Calculated properties

[r2SCAN+rVV10] NaLa6OsI12 (R-3): EFG Vzz (Na) = 0.064 ×10²¹ V/m², (Vxx − Vyy)/Vzz at the Na site = 0.00, abs(CQ) for Na = 0.162 MHz, highest nuclear quadrupole resonance frequency of sodium = 0.081 MHz
[r2SCAN+rVV10 with HSE06 band edges] bilayer with MoTeSe on top of MoxW1−xSe2 (x = 0.5) (remark: this method failed a lab check: barrier for holes): valence band discontinuity ΔEv (positive if higher in Mo0.5W0.5Se2) = 0.314 eV
[r2SCAN+U+rVV10] KCoFe2Br8 (P1, No. 1): EFG Vzz (K) = -1.37 ×10²¹ V/m², (Vxx − Vyy)/Vzz at the K site = 0.30, abs(CQ) for K = 1.99 MHz, highest nuclear quadrupole resonance frequency of potassium = 1.01 MHz, EFG Vzz (Co) = 7.73 ×10²¹ V/m², (Vxx − Vyy)/Vzz at the Co site = 0.13
[DFT-r2SCAN] Zr5C4N (Immm, No. 71): absorption cross section per unit volume of a small sphere in water from 400 to 700 nm = 13 μm²/μm³, absorption cross section per unit volume of a small sphere in water from 700 to 1350 nm = 9.0 μm²/μm³
[r2SCAN with HSE06 band edges] Be4Te3Se (P-4m2, No. 115), Se self-interstitial (remark: further charges may be stable): ZPL (h⁺ capture at q = -2) = 2.36 eV, dFC (hole capture, initial charge state -2) = 0.97 eV, PL band maximum ħω_max for radiative capture of a VBM hole in charge state -2 = 1.38 eV, 300 K emission peak width (FWHM) for capture of a VBM hole by the -2 charge state = 0.55 eV
[r2SCAN shifted to the HSE06 gap] Cs2Ca3(SO4)4 (P2_1/c, No. 14): 589 nm refractive index along an indicatrix axis inclined at 25° to a = 1.57, real part of the refractive index for E ∥ b at 589 nm = 1.58, refractive index at 589 nm at 54° to the c axis = 1.59
[r2SCAN shifted to the HSE06 gap] Nb2O2(SO4)3 (Pna2_1, No. 33): real part of the refractive index for E ∥ a at 589 nm = 1.79, real part of the refractive index for E ∥ b at 589 nm = 1.76, refractive index at 589 nm for light polarized along c = 1.85
[r2SCAN+rVV10] Sr3ScP3 (Pnma, No. 62), at 600 kelvin: median mean free path of heat carriers = 9.8 nm, median phonon group velocity (heat-carrying modes) = 2.3 km s⁻¹, median lifetime of the phonons responsible for heat conduction = 4.4 ps
[DFT-r2SCAN] Ir16Al15Co (Fm-3m, No. 225): a = 11.96 angstrom
[DFT-HSE06] C10H8FNO2S (P-1, No. 2): theoretical Eg = 5.09 eV
[DFT-r2SCAN] RhCu2Zn (I-4m2, No. 119): bare plasma frequency ωpl = 5.85 eV, rms Fermi velocity ⟨v_F²⟩^(1/2) = 6.88 ×10⁵ m/s, ρ0λ product = 9.98 ×10⁻¹⁶ Ω m², minimum plasma energy ħω_p = 5.40 eV, maximum plasma energy ħω_p = 6.66 eV, resistivity scaling figure of merit ρλ for the best axis = 7.63 ×10⁻¹⁶ Ω m²
[r2SCAN with HSE06 band edges] TiSi2O6 (C2/c, No. 15), O self-interstitial (remark: further charges may be stable): N_unpaired (q = +2) = 2, N_unpaired (q = 0) = 0.00, N_unpaired (q = -2) = 0.00
[DFT-r2SCAN] Hg5Tl2Te (Cm): number of electrons in occupied 5d states per Hg atom = 10, DOS-weighted average of E − EF over occupied Hg 5d states = -7.18 eV, number of electrons in occupied 6s states per Tl atom = 1.9, DOS-weighted average of E − EF over occupied Tl 6s states = -5.94 eV, number of electrons in occupied 6p states per Tl atom = 1.6, DOS-weighted average of E − EF over occupied Tl 6p states = -3.52 eV
[PBEsol+DMFT] Sr2CuNiO3Se (P4/nmm, No. 129): maximum long-time d-shell magnetic moment in the paramagnetic phase = 1.459 Bohr magnetons, maximum short-time (τ = 0) d-shell moment = 1.663 Bohr magnetons
[DFT-HSE06] Mn3OF6 (P1, No. 1): theoretical Eg = 1.52 eV
[DFT-r2SCAN] SnGeO4 (Cmmm, No. 65): Froehlich coupling parameter of the electron polaron = 1.04, electron polaron binding energy = 81 meV, polaronic electron mass = 0.27 m_0, Frohlich coupling strength for holes = 2.62, E_bind of the hole polaron = 210 meV, m_pol (holes) = 2.5 m_0